First-principles data

Formula & Space group & Case & Theory & Remark & Result \\
\hline
CsAuNH₃ & C2/c & electron transport & HSE06 + SOC & - & 900 K Seebeck coefficient when doped to 1e+18 carriers per cubic centimeter -618 uV/K; 900 K Seebeck coefficient when doped to 1e+19 carriers per cubic centimeter -470 uV/K; 900 K Seebeck coefficient when doped to 1e+20 carriers per cubic centimeter -275 uV/K; 900 K Seebeck coefficient when doped to 1e+21 carriers per cubic centimeter -102 uV/K \\
calcium carbonate-IIIb & - & holes in the valence band & HSE06 + SOC & - & 900 K Seebeck coefficient when doped to 1e+18 carriers per cubic centimeter 797 uV/K; 900 K Seebeck coefficient when doped to 1e+19 carriers per cubic centimeter 599 uV/K; 900 K Seebeck coefficient when doped to 1e+20 carriers per cubic centimeter 401 uV/K; 900 K Seebeck coefficient when doped to 1e+21 carriers per cubic centimeter 203 uV/K \\
WMo3Te6Se2 & P-6m2 & holes & r2SCAN + SOC & The undoped crystal's own electrons and holes change the coefficient by 10 μV/K or more up to 10¹⁹ per cm³ at 600 K and up to 10²⁰ at 900 K, and the second set's often at heavier doping and lower temperature too. Those values, of which some even have their sign reversed, hang on the gap, and on giving electrons and holes the same relaxation time. r2SCAN usually makes a gap too narrow & 900 K Seebeck coefficient when doped to 1e+18 carriers per cubic centimeter -130 uV/K; 900 K Seebeck coefficient when doped to 1e+19 carriers per cubic centimeter -17 uV/K; 900 K Seebeck coefficient when doped to 1e+20 carriers per cubic centimeter 292 uV/K; 900 K Seebeck coefficient when doped to 1e+21 carriers per cubic centimeter 161 uV/K \\
Bi₂Pb₂Se₅ & P-3m1 & electron transport & HSE06 + SOC & - & 900 K Seebeck coefficient when doped to 1e+19 carriers per cubic centimeter -150 uV/K; 900 K Seebeck coefficient when doped to 1e+20 carriers per cubic centimeter -121 uV/K \\